Calculated properties

Ba₄GaSbO₈ in Cmmm, #65, neutral vacant O site (Va_{O}), Wyckoff position 8o (0.26, 0, 0.26), under O-rich conditions by r2SCAN -> unrelaxed formation energy 4.76 eV, change of net moment 0.0 μB
Ba₃LaNb₂O₉ (barium lanthanum niobium oxide) in P3̄m1, #164 by r2SCAN -> bulk modulus 128 GPa
C₁₆H₁₄ in C2/c, #15 by r2SCAN+rVV10 -> mean Bader charge (C) -0.03 e, mean Bader charge (H) 0.03 e
SrLaZn4 in P6/mmm by r2SCAN -> volume 23.9 Å³ per atom
Pd2Si in Pnma, start: r²SCAN by G0W0 from r2SCAN -> lifetime of electrons at 2 eV by G0W0 14.2 fs, inelastic mean free path of electrons at 2 eV by G0W0 7.8 nm, lifetime of holes at 2 eV by G0W0 17.2 fs, inelastic mean free path of holes at 2 eV by G0W0 2.8 nm, inelastic mean free path of electrons at 5 eV by G0W0 2.2 nm
BaMgS₂ (barium magnesium sulfide) in Pnma, #62, (100) face, film 7.1 angstroms in thickness by EV93 -> surface electron affinity 3.02 eV
TbMg (110) [Pm3̄m] deposited on Ga₂O₃ (011̄2) [R3̄c] by r2SCAN+rVV10 -> shortest distance across 2.04 Å, interface dipole 0.0247 eV
Na₃Cu₂SbO₆ in C2/m, #12 by r2SCAN+U -> mean Bader basin volume (Na) 7.8 Å³, mean Bader basin volume (Cu) 9.9 Å³, mean Bader basin volume (Sb) 9.1 Å³, mean Bader basin volume (O) 13.7 Å³
amorphous Al-Ti-Hf-O (cation ratio Al:Ti:Hf = 77:14:9) by r2SCAN+rVV10 (remark: a learned potential made the glass) -> harmonic heat capacity (100 K) 0.188 J/(g K), harmonic heat capacity (150 K) 0.327 J/(g K), harmonic heat capacity (200 K) 0.449 J/(g K), harmonic heat capacity (250 K) 0.549 J/(g K), harmonic heat capacity (300 K) 0.626 J/(g K), harmonic heat capacity (400 K) 0.731 J/(g K)
Nb₃S (niobium sulfide) in I4̄2m, #121 by r2SCAN -> absorption of a small sphere in water (400 to 700 nm) 9.5 μm²/μm³, absorption of a small sphere in water (700 to 1350 nm) 3.0 μm²/μm³
Ti₄CN₂ in P1, #1 by PET-OMAD-S (machine-learned potential) -> volume 10.7 Å³ per atom
Ba-Pt-Cu compound Ba₃Pt₇Cu₂ in R3̄m, #166 by r2SCAN -> absorption of a small sphere in water (400 to 700 nm) 16 μm²/μm³, absorption of a small sphere in water (700 to 1350 nm) 3.3 μm²/μm³
LaSc₃S₄ (lanthanum scandium sulfide) in Pm3̄m, #221, (001)-plane biaxial strain: +0.75% by MACE-MPA-0 (machine-learned potential) -> lowest optical phonon at the zone centre (negative if imaginary) 56.28 cm⁻¹
rhombohedral LaAlO₃, oxygen–aluminum divacancy (Va_{O}–Va_{Al}) by r2SCAN (remark: a level of v_Al–v_O may be missing) -> binding energy (positive if they attract) (v_Al(-3) + v_O(+2) → v_Al–v_O(-1)) 1.89 eV, binding energy (positive if they attract) (v_Al(-3) + v_O(+1) → v_Al–v_O(-2)) 1.17 eV, binding energy (positive if they attract) (v_Al(-3) + v_O(0) → v_Al–v_O(-3)) 0.41 eV
CoGa₂TiO₆ (cobalt gallium titanium oxide) in R3, #146, temp. 600 K by r2SCAN+U -> frequency below which heat is carried (50%) 75 cm-1, frequency below which heat is carried (90%) 209 cm-1
Au₂ZnSiTe₄ in I4̄2m, #121 by OFR2 -> formation energy -0.10 eV per atom
LiCrW2O8 in C2/c by r2SCAN+U -> distance to the next valence band of its spin 0.14 eV
LiBaScCl₆ (lithium barium scandium chloride) in P3̄1c, #163 by r2SCAN+rVV10 -> mean Bader charge (Li) 0.91 e, mean Bader charge (Ba) 1.66 e, mean Bader charge (Sc) 2.03 e, mean Bader charge (Cl) -0.77 e
Mo (110) [Im3̄m] deposited on ScPt₃ (110) [Pm3̄m] by r2SCAN+rVV10 -> work of separation 4.99 J/m², shortest distance across 2.56 Å, contact potential -0.30 eV
MnFe₅CoGe (manganese iron cobalt germanide) in P2/m, #10, P2/m ordering, 32% unlike pairs by SevenNet-0 (machine-learned potential) -> transverse speed of sound in a polycrystal 2.159 km/s, elastic Debye temperature 319.1 K
NaCrVO₅ (sodium chromium vanadium oxide) in C2/c, #15 by HSE06 -> calculated band gap 1.54 eV
Ca6Sn2P in P-62m, 119Sn Mössbauer spectrum by r2SCAN -> isomer shift against CaSnO3 or SnO2 (Sn) 1.86 mm/s, quadrupole splitting (Sn) -0.23 mm/s, field gradient Vzz (Sn) 2.81 ×10²¹ V/m², field gradient's asymmetry (Sn) 0.00
Lu₂PoO₂ in I4/mmm, #139 by r2SCAN+SOC -> valence spin splitting 0.00 meV, valence spin splitting coefficient α 0.00 eV Å, conduction spin splitting 0.00 meV, conduction spin splitting coefficient α 0.00 eV Å
Bi₂Cu(SeO₃)₄ in P2₁/c, #14 by r2SCAN (remark: without LO-TO splitting) -> highest zone-center phonon frequency 830 cm⁻¹